Computed values

hexagonal InFeO3 [P6_3/mmc, No. 194] / HSE06 (remark: not the ground state) / volume of the conventional unit cell: 118.3 Å³ / number of atoms in the cell: 10 / volume per atom: 11.83 Å³
hexagonal WO3 [P6/mmm] / PET-OMat-S (machine-learned potential) / volume of the unit cell (12 atoms): 187.8 Å³ / volume per atom: 15.65 Å³
NdSb [I4/mmm, No. 139] / r2SCAN / cell volume (4 atoms): 132.2 Å³ / volume per atom: 33.05 Å³
Tl3Mn2Cl2F5 [I4/mmm, No. 139] / r2SCAN+U+rVV10 / volume of the unit cell (Z = 2): 444.7 Å³
PbMn(SO4)2 [P43212] / r2SCAN+U / cell volume V (Z = 4): 634.1 Å³
CaNiO3 [P6_3mc, No. 186] / HSE06 / unit cell volume (10 atoms): 113.4 Å³ / volume per atom: 11.34 Å³
NaAgIn2Te4 [I-42m, No. 121] / r2SCAN / conventional cell volume: 575.6 Å³ / number of atoms in the cell: 16 / volume per atom: 35.98 Å³
Ta4Rh4As3P [Pm, No. 6] / PET-OMat-S (machine-learned potential) / unit-cell volume: 183.6 Å³ / number of formula units Z: 1 / volume per atom: 15.30 Å³
SrMgZnCuSi2 [C2/m, No. 12] / PET-OMat-S (machine-learned potential) / volume of the conventional unit cell: 463.0 Å³ / number of atoms in the cell: 24
AlB2P2Sb [P3m1, No. 156] / PBE / cell volume V (6 atoms): 102.1 Å³
Ni2Pd4GaSi5 [P21] / r2SCAN / conventional cell volume: 333.6 Å³ / number of formula units Z: 2 / volume per atom: 13.90 Å³
UCu2Si2 [I4/mmm] / PET-OMat-S (machine-learned potential) / volume of the unit cell (Z = 2): 156.2 Å³ / volume per atom: 15.62 Å³